Simulation summary

We ran r²SCAN on the Ca-Ni-Zn-In compound Ca3Ni9Zn4In2 (Cmmm) and found that its unit-cell volume is 559.8 Å³ and its number of formula units Z is 2.
We ran AM05 on Ti3MoC2N2 (Cmmm) and found that its unit-cell volume is 154.1 Å³, its number of formula units Z is 2 and its volume per atom is 9.628 Å³.
When francium vanadium nitride (FrVN2) (Fd-3m) is calculated with r²SCAN, the cell volume is 587.2 Å³ and the number of formula units Z is 8.
When CsCl-type SrCd is calculated with GGA-PBE, the cell volume is 67.32 Å³ and the number of formula units Z is 1.
When beta-HgS (F-43m) is calculated with MS2, the volume of the unit cell is 210.1 Å³, the number of atoms in the cell is 8 and the volume per atom is 26.26 Å³.
When Y2RuO5 (C2/m) is calculated with r²SCAN, the unit cell volume (32 atoms) is 422.7 Å³.
When Cs2PdBr3Cl (Amm2) is calculated with HSE, the unit cell volume is 596.5 Å³ and the number of atoms in the cell is 14.
We ran r2SCAN+rVV10 on TlOF (Pbcm) and found that its unit cell volume (12 atoms) is 164.5 Å³.